Computed values

| crystal | symmetry | theory | result |
|---|---|---|---|
| cubic PtPbBi | P2₁3, #198 | r²SCAN+rVV10 | magnetic moment 0.00 μB per formula unit |
| KAg7(P2O7)4 | C2 | r2SCAN | total magnetic moment per formula unit 0.00 μB |